Calculated properties

At the r2SCAN+rVV10 level, Y2IrC2 (yttrium iridium carbide) (space group I4/mmm, #139) shows a conventional cell volume of 162.9 Å³ and a number of atoms in the cell of 10. According to DFT-r2SCAN, KSeO2Cl (space group P21/m) has a conventional cell volume of 224.7 Å³, a number of formula units Z of 2 and a volume per atom of 22.47 Å³. According to PET-OMat-S (machine-learned potential), ScAlN2 (scandium aluminum nitride) (space group P3m1, #156) has a conventional cell volume (4 atoms) of 50.38 Å³. According to DFT-r2SCAN, LiTaO3 (space group Pm-3m) has a conventional cell volume of 60.70 Å³, a number of formula units Z of 1 and a volume per atom of 12.14 Å³. At the HSE06+D3(BJ) level, SSe2TeZr2 (space group Pm, #6) shows a conventional cell volume of 147.9 Å³ and a number of atoms in the cell of 6. According to r2SCAN+U, Rh2O3(II)-type Fe2O3 has a conventional cell volume of 197.2 Å³ and a number of formula units Z of 4. At the PET-OMat-S (machine-learned potential) level, Pb2SnS2Se (space group I4mm) shows a conventional cell volume (12 atoms) of 333.2 Å³. At the revPBE level, intermetallic CdZn2 (space group P6/mmm, #191) shows a conventional cell volume (3 atoms) of 55.06 Å³.